First-principles data

Q: What does r²SCAN give for the (0 0 1) Ni$_{2}$Pd$_{4}$Pt$_{3}$ surface [I4/mmm]?
A: The WF is 5.08 eV.

Q: What does r²SCAN give for the (0 1 0) ordered Cd$_{0.25}$Zn$_{0.75}$O surface [Pmn2$_{1}$] (CdZnO-terminated, with O beneath, from the bulk band edges)?
A: The surface ionization potential is 5.75 eV.

Q: What does r²SCAN give for 193Ir Mössbauer spectroscopy of Li$_{2}$Mg$_{3}$Ir$_{2}$Al [P-4m2]?
A: The Ir isomer shift relative to Ir metal is 1.12 mm/s.

Q: What does DD-RSH-CAM with spin-orbit coupling give for MgBAsO5 [P21/c]?
A: The calculated DD-RSH-CAM direct–fundamental gap difference E$_{g}$,dir − E$_{g}$ is 0.00 eV.

Q: What does r²SCAN give for Co$_{3}$Pt [Pmm2]?
A: The magnitude of the Co spin magnetic moment with spin-orbit coupling is 2.03 μB, the magnitude of the Pt spin magnetic moment with spin-orbit coupling is 0.40 μB and the net spin moment with SOC is 6.04 μB per formula unit.

Q: What does r2SCAN+rVV10 give for Pm-3m HfRu(100) on I4/m Ga$_{2}$Te$_{5}$(101), fit 2?
A: The d$_{min}$ (film–substrate) is 2.83 Å and the interface dipole potential step ΔV is -0.780 eV.

Q: What does r2SCAN+rVV10 give for TlCuTeS3 [P213]?
A: The calculated E$_{gap}$ is 1.89 eV.

Task: estimate the r2SCAN+U result for alpha-FeSO4 [Cmcm].
Answer: net magnetic moment μ 0.00 μB per atom

Task: estimate the GGA-PBEsol result for YInSi$_{2}$O$_{7}$ [C2].
Answer: hole conductivity effective mass (directional harmonic mean) 2.355 m_0, Voigt–Reuss–Hill shear modulus 58.85 GPa, Young's modulus (Voigt–Reuss–Hill average) 155.7 GPa, maximum phonon frequency at Γ (simulation cell) 1064 cm-1, energy relative to the composition-weighted average of In$_{2}$Si$_{2}$O$_{7}$ and Y$_{2}$Si$_{2}$O$_{7}$ in their C2/m forms 5.561 meV atom⁻¹ and Poisson's ratio (Voigt–Reuss–Hill average) 0.323

Task: estimate the r2SCAN+rVV10 result for La$_{2}$CuSe [Cmcm].
Answer: La 5d partial density of states at the Fermi level per eV per La atom 1.12, La 4f partial density of states at the Fermi level per eV per La atom 0.15, Cu 3d partial density of states at the Fermi level per eV per Cu atom 0.091 and Se 4p partial density of states at the Fermi level per eV per Se atom 0.10

Q: What does r2SCAN+D3(BJ)-ATM give for a S substitutional on P in CdGePAs [Cc] (1 in 8)?
A: The substitutional energy is 0.17 eV.

Q: What does HSE give for Cd$_{2}$RhO$_{4}$ [Pbam]?
A: The largest magnitude of the magnetisation integrated over one Rh-centred atomic sphere is 0.59 μB.

Q: What does r²SCAN give for scheelite-type ZrGeO$_{4}$ (at 300 K)?
A: The κ$_{lat}$ is 13 W/m·K, the lattice contribution to thermal conductivity in the isotopically pure limit is 14 W/m·K, the lattice thermal conductivity at a grain size of 100 nm is 8.8 W/m·K, the lattice component of thermal diffusivity is 4.7 mm²/s, the isochoric heat capacity Cv is 2.83 MJ/(m³ K) and the heat-capacity-weighted anharmonic linewidth (% of frequency) is 1.1.

Task: estimate the r²SCAN result for Zr3Pd4P3 [Pnma].
Answer: elastic stiffness constant C$_{11}$ 260 GPa, elastic stiffness constant C$_{12}$ 146 GPa, elastic stiffness constant C$_{13}$ 115 GPa, elastic stiffness constant C$_{22}$ 261 GPa, elastic stiffness constant C$_{23}$ 146 GPa and elastic stiffness constant C$_{33}$ 273 GPa

Task: estimate the r²SCAN result for Li4SSe [P4/mmm].
Answer: conduction-band effective mass 0.37 m_0

Q: What does r2SCAN+rVV10 give for Ibam SiS$_{2}$(010) on P-4m2 InGaSb$_{2}$(001) [zincblende (100)]?
A: The interface separation energy is 0.156 J/m^2, the d$_{min}$ (film–substrate) is 3.31 Å and the interface dipole potential step ΔV is -0.206 eV.

Task: estimate the Meep, on r2SCAN result for Ho$_{5}$SiS$_{5}$ [C2/m].
Answer: wire-grid polarizer extinction ratio at 365 nm 10.7 dB and TM transmittance of the wire-grid polarizer at 365 nm 77 %

Q: What does PBEsol, with HSE06's band energies give for CsErTe$_{2}$ [R-3m]?
A: The hole transport relaxation time τ$_{h}$ is 10 fs, the μ$_{h}$ (best axis, full matrix elements) is 43 cm²/Vs, the p-type Seebeck coefficient magnitude predicted by that model for 10¹⁸ carriers/cm³ is 490 μV/K, the density of states effective mass m*$_{d}$ of holes from HSE06 bands is 1.04 m_0, the μ(m*$_{DOS}$/m$_{0}$)^(3/2) for holes is 34 cm²/Vs and the μ$_{h}$ ⊥ c (tetragonal, trigonal or hexagonal) is 43 cm²/Vs.

Q: What does r2SCAN+SOC give for Tl$_{3}$InO$_{6}$ [R-3]?
A: The valence-band spin splitting Δ$_{v}$ is 0.00 meV, the α (VB spin splitting) is 0.00 eV Å, the spin-orbit-induced spin splitting in the conduction band is 0.00 meV and the CB spin-splitting coefficient α is 0.00 eV Å.

Q: What does PET-OMat-S (machine-learned potential) give for HfRuRhGa [F-43m] (+3% biaxial strain in the (001) plane)?
A: The lowest zone-center optical phonon frequency (negative if imaginary) is 145.6 cm-1.

Q: What does r²SCAN give for Sc2Ru2Ga [P4/mbm]?
A: The Re ε$_{r}$ at 633 nm wavelength is 4.2 and the Im(ε) at 633 nm is 27.

Task: estimate the GGA-PBEsol result for YTaN$_{2}$O [Fmmm] (on the lattice of LaTaN2O) (remark: doubtful).
Answer: conduction-band effective mass 0.40 m_0

Task: estimate the r2SCAN+rVV10 result for Sr$_{2}$NiZn [R3m].
Answer: visible transmittance T$_{vis}$ at a film thickness of 10 nm 43 %, width of the energy range where the principal components of Re ε differ in sign 0.00 eV and average imaginary part of the interband relative permittivity (800–2500 nm) 25

Q: What does MACE-MPA-0 (machine-learned potential) give for manganese tungsten oxide [P-1] (remark: not the ground state)?
A: The lowest zone-center optical phonon frequency (negative if imaginary) is 96.60 cm-1.